## orthorhombic TiTaCo (Fmmm)
PBEsol+DMFT results
electronic heat capacity coefficient γ: 9.267 mJ/(mol K²)

## orthorhombic VPSe (Immm)
PBEsol+DMFT results
electronic heat capacity coefficient γ: 9.936 mJ/(mol K²)

## tetragonal Nb₆Ga₂C (P4/mmm)
PBEsol+DMFT results
electronic heat capacity coefficient γ: 14.940 mJ/(mol K²)

## FeMg6Ge2 (P-62m), -3% biaxial strain in the (11-20) plane
PBEsol+DMFT results
electronic heat capacity coefficient γ: 106.74 mJ/(mol K²)

## WMn2Pt (P4/mmm)
PBEsol+DMFT results
electronic heat capacity coefficient γ: 27.160 mJ/(mol K²)

## rhombohedral PdNi₃ (11-20) (R-3m), film 3.9 angstroms in thickness
PBEsol+DMFT results
electronic heat capacity coefficient γ: 169.36 mJ/(mol K²)

## TiZr8 (P6/mmm)
PBEsol+DMFT results
electronic heat capacity coefficient γ: 19.827 mJ/(mol K²)

## Nb2CrMn3Ir6 (C2/m)
PBEsol+DMFT results
electronic heat capacity coefficient γ: 100.48 mJ/(mol K²)

## Ni₂SnTe₂, atomically thin sheet
PBEsol+DMFT results
electronic heat capacity coefficient γ: 6.015 mJ/(mol K²)

## trigonal V₆NiP (P-3)
PBEsol+DMFT results
electronic heat capacity coefficient γ: 29.704 mJ/(mol K²)

## MAX-phase Ti₂GaN, under uniaxial strain of +0.75% in the [0001] direction
PBEsol+DMFT results
electronic heat capacity coefficient γ: 4.900 mJ/(mol K²)

## tetragonal Pb₂TiNbO₆ (P4/mmm), (001) plane strained biaxially by -1%
PBEsol+DMFT results
electronic heat capacity coefficient γ: 8.11 mJ/(mol K²)

## tetragonal VCo₆Ge (P4/mmm), (001) plane strained biaxially by -1.5%
PBEsol+DMFT results
electronic heat capacity coefficient γ: 56.240 mJ/(mol K²)

## tetragonal Ni₅SbTe₂ (I4/mmm)
PBEsol+DMFT results
electronic heat capacity coefficient γ: 15.584 mJ/(mol K²)

## ZrTiIr6 (Fm-3m)
PBEsol+DMFT results
electronic heat capacity coefficient γ: 12.784 mJ/(mol K²)

## trigonal Zr₂TiVN₄ (P3m1)
PBEsol+DMFT results
electronic heat capacity coefficient γ: 14.256 mJ/(mol K²)